Simulation summary

| Formula | Symmetry | Case | Method | Remark | Result |
|---|---|---|---|---|---|
| hexagonal FeNi6Cu | P-6m2, #187 | - | r2SCAN meta-GGA | - | ΔE_hull 54 meV atom⁻¹; crystal binding energy relative to isolated atoms 4.57 eV atom⁻¹; N(EF) 0.63 per eV per atom; Sommerfeld constant without mass enhancement 11.92 mJ/(mol K²); density 9.06 g/cm^3 |
| monoclinic Ce2Cr2Si2C | C2/m, #12 | - | r2SCAN meta-GGA | - | ΔE_hull 0.0 meV atom⁻¹; crystal binding energy relative to isolated atoms 5.05 eV atom⁻¹; N(EF) 0.76 per eV per atom; Sommerfeld constant without mass enhancement 12.53 mJ/(mol K²); density 5.97 g/cm^3 |
| rhombohedral Hf2B2N | R-3m, #166 | - | r2SCAN, harmonic | - | first phonon band gap edge ratio from r2SCAN (upper/lower, 1 when there is no gap) 2.04; phonon zero-point energy computed with the r2SCAN functional 76.8 meV atom⁻¹; vibrational contribution to the entropy at 298 K using the r²SCAN functional 86.5 J/(mol K) |
| Ti2ZnN MAX phase | - | - | r2SCAN meta-GGA | - | mean atomic volume Vat (T = 300 K) 13.14 Å^3/atom; ρ(300 K) 5.53 g/cm^3; static bulk modulus B0 152 GPa; bulk modulus at 0 K 148 GPa; bulk modulus at 300 K 146 GPa; heat capacity Cp at 300 K 84.0 J/(mol K) |
| hexagonal CuSb | P63/mmc, #194 | - | r2SCAN, harmonic, at constant volume | - | isochoric heat capacity at 298 K from r2SCAN harmonic lattice dynamics 48.4 J/(mol K) |
| monoclinic TaMo10 | C2/m, #12 | (110) surface, 4.1 Å thin film | PBEsol+DMFT | - | Sommerfeld coefficient 28.90 mJ/(mol K²) |
| glassy Si0.68Ca0.32O1.16N0.35 | - | - | r2SCAN+rVV10 | a learned potential made the glass | S_vib(300 K) 1.83 k_B per atom; zero-point vibrational energy (ZPVE) 93.9 meV atom⁻¹ |
| Y3AuS6 | P-1 | - | r2SCAN meta-GGA | - | vibrational entropy S_vib at T = 50 K 33 J/(mol K); vibrational entropy S_vib at T = 100 K 100 J/(mol K); vibrational entropy S_vib at T = 200 K 221 J/(mol K); vibrational entropy S_vib at T = 298 K 309 J/(mol K); vibrational entropy S_vib at T = 600 K 475 J/(mol K); vibrational entropy S_vib at T = 1000 K 601 J/(mol K) |
| hexagonal ScHf2Al6 | P6/mmm, #191 | - | r2SCAN meta-GGA | - | ΔE_hull 85 meV atom⁻¹; crystal binding energy relative to isolated atoms 4.69 eV atom⁻¹; N(EF) 0.33 per eV per atom; Sommerfeld constant without mass enhancement 7.02 mJ/(mol K²); density 5.90 g/cm^3; ΔHf (incl. SOC) -0.432 eV atom⁻¹ |
| Pd2AgSn | Fm-3m | (110) surface, 6.8 Å film | PBEsol+DMFT | - | Sommerfeld coefficient 6.156 mJ/(mol K²) |
| Y6CoRh2 | P21/c | - | r2SCAN meta-GGA | - | ΔE_hull 63 meV atom⁻¹; crystal binding energy relative to isolated atoms 4.90 eV atom⁻¹; N(EF) 0.78 per eV per atom; Sommerfeld constant without mass enhancement 16.65 mJ/(mol K²); density 5.80 g/cm^3 |
| monoclinic Sn2TiTe2Se4 | C2/m, #12 | - | PBEsol+DMFT | - | Sommerfeld coefficient 13.824 mJ/(mol K²) |
| MgMn2SnO6 | R3 | - | r2SCAN+U | - | vibrational entropy S_vib at T = 50 K 6 J/(mol K); vibrational entropy S_vib at T = 100 K 31 J/(mol K); vibrational entropy S_vib at T = 200 K 102 J/(mol K); vibrational entropy S_vib at T = 298 K 169 J/(mol K); vibrational entropy S_vib at T = 600 K 319 J/(mol K); vibrational entropy S_vib at T = 1000 K 440 J/(mol K) |
| tetragonal Sr2TiNbO6 | I4/m, #87 | - | GGA-PBEsol | - | entropy (298.15 K) 217.7 J/(mol K) |
| cubic LaNi4Sn12 | Im-3, #204 | - | r2SCAN meta-GGA | - | ΔE_hull 38 meV atom⁻¹; crystal binding energy relative to isolated atoms 3.84 eV atom⁻¹; N(EF) 0.40 per eV per atom; Sommerfeld constant without mass enhancement 15.8 mJ/(mol K²); density 7.71 g/cm^3; ΔHf (incl. SOC) -0.208 eV atom⁻¹ |
| monoclinic Ca3Ag4Sn2 | C2/m, #12 | - | r2SCAN meta-GGA | - | ΔE_hull 61 meV atom⁻¹; crystal binding energy relative to isolated atoms 3.10 eV atom⁻¹; N(EF) 0.54 per eV per atom; Sommerfeld constant without mass enhancement 11.43 mJ/(mol K²); density 5.98 g/cm^3; ΔHf (incl. SOC) -0.412 eV atom⁻¹ |
| Sr2Pt3CuAl4 | P-4m2 | - | r2SCAN meta-GGA | - | ΔE_hull 19 meV atom⁻¹; crystal binding energy relative to isolated atoms 4.77 eV atom⁻¹; N(EF) 0.48 per eV per atom; Sommerfeld constant without mass enhancement 11.3 mJ/(mol K²); density 7.90 g/cm^3; ΔHf (incl. SOC) -0.861 eV atom⁻¹ |
| monoclinic Ca4Mg3Ir2 | C2/m, #12 | - | r2SCAN meta-GGA | - | ΔE_hull 45 meV atom⁻¹; crystal binding energy relative to isolated atoms 3.38 eV atom⁻¹; N(EF) 0.53 per eV per atom; Sommerfeld constant without mass enhancement 11.34 mJ/(mol K²); density 4.34 g/cm^3; ΔHf (incl. SOC) -0.279 eV atom⁻¹ |
| tetragonal SrLa5 | P4/mmm, #123 | - | r2SCAN meta-GGA | - | ΔE_hull 15 meV atom⁻¹; crystal binding energy relative to isolated atoms 3.56 eV atom⁻¹; N(EF) 0.79 per eV per atom; Sommerfeld constant without mass enhancement 11.10 mJ/(mol K²); density 5.25 g/cm^3 |
| tetragonal Ni5Ag | P4/mmm, #123 | - | PBEsol+DMFT | - | Sommerfeld coefficient 128.16 mJ/(mol K²) |
| CrCu4Sn | F-43m | - | r2SCAN meta-GGA | - | ΔE_hull 34 meV atom⁻¹; crystal binding energy relative to isolated atoms 3.69 eV atom⁻¹; N(EF) 0.29 per eV per atom; Sommerfeld constant without mass enhancement 4.14 mJ/(mol K²); density 8.51 g/cm^3; ΔHf (incl. SOC) 0.036 eV atom⁻¹ |
| orthorhombic CrCo5Al6 | Cmmm, #65 | - | r2SCAN meta-GGA | - | ΔE_hull 34 meV atom⁻¹; crystal binding energy relative to isolated atoms 4.51 eV atom⁻¹; N(EF) 0.22 per eV per atom; Sommerfeld constant without mass enhancement 6.2 mJ/(mol K²); density 5.94 g/cm^3 |
| glassy SnO2-Ga2O3-MgO (molar ratio 60.8:17:22.2) | - | - | r2SCAN+rVV10 | a learned potential made the glass | S_vib(300 K) 2.27 k_B per atom; zero-point vibrational energy (ZPVE) 69.9 meV atom⁻¹ |
| ScPd6Ag | P4/mmm | - | r2SCAN meta-GGA | - | ΔE_hull 24 meV atom⁻¹; crystal binding energy relative to isolated atoms 4.39 eV atom⁻¹; N(EF) 0.82 per eV per atom; Sommerfeld constant without mass enhancement 15.36 mJ/(mol K²); density 10.53 g/cm^3 |
| Ba2Pt4Ga3Sn | P-4m2 | - | r2SCAN meta-GGA | - | ΔE_hull 48 meV atom⁻¹; crystal binding energy relative to isolated atoms 4.72 eV atom⁻¹; N(EF) 0.51 per eV per atom; Sommerfeld constant without mass enhancement 12.0 mJ/(mol K²); density 10.54 g/cm^3; ΔHf (incl. SOC) -0.830 eV atom⁻¹ |
| monoclinic Co3Ni2Rh2 | C2/m, #12 | - | r2SCAN meta-GGA | - | ΔE_hull 55 meV atom⁻¹; crystal binding energy relative to isolated atoms 4.88 eV atom⁻¹; N(EF) 0.98 per eV per atom; Sommerfeld constant without mass enhancement 16.17 mJ/(mol K²); density 10.07 g/cm^3 |
| CaIrZn3 | Cmcm | - | r2SCAN meta-GGA | - | ΔE_hull 100 meV atom⁻¹; crystal binding energy relative to isolated atoms 3.03 eV atom⁻¹; N(EF) 0.51 per eV per atom; Sommerfeld constant without mass enhancement 6.00 mJ/(mol K²); density 7.91 g/cm^3; ΔHf (incl. SOC) -0.302 eV atom⁻¹ |
| Sr2FeAl3O8 | P21 | - | r2SCAN+U | - | heat capacity at constant volume (50 K) 45 J/(mol K); heat capacity at constant volume (100 K) 109 J/(mol K); heat capacity at constant volume (200 K) 197 J/(mol K); heat capacity at constant volume (298 K) 251 J/(mol K); heat capacity at constant volume (600 K) 316 J/(mol K); heat capacity at constant volume (1000 K) 336 J/(mol K) |
| monoclinic La3CTe | P21/m, #11 | - | r2SCAN+rVV10 | - | ΔE_hull 51 meV atom⁻¹; crystal binding energy relative to isolated atoms 5.40 eV atom⁻¹; N(EF) 0.51 per eV per atom; Sommerfeld constant without mass enhancement 6.05 mJ/(mol K²); density 6.18 g/cm^3; ΔHf (incl. SOC) -0.823 eV atom⁻¹ |
| orthorhombic ZrPd5 | Cmmm, #65 | - | r2SCAN meta-GGA | - | ΔE_hull 0.0 meV atom⁻¹; crystal binding energy relative to isolated atoms 4.98 eV atom⁻¹; N(EF) 0.30 per eV per atom; Sommerfeld constant without mass enhancement 4.20 mJ/(mol K²); density 10.99 g/cm^3 |
| orthorhombic NdCo3P2 | Pmmn, #59 | - | r2SCAN meta-GGA | - | ΔE_hull 28 meV atom⁻¹; N(EF) 0.47 per eV per atom; Sommerfeld constant without mass enhancement 6.72 mJ/(mol K²); density 7.76 g/cm^3; M_tot (excl. 4f) 1.26 μB per formula unit |
| rutile NbO2 | P42/mnm | - | PBEsol+DMFT | - | Sommerfeld coefficient 4.188 mJ/(mol K²) |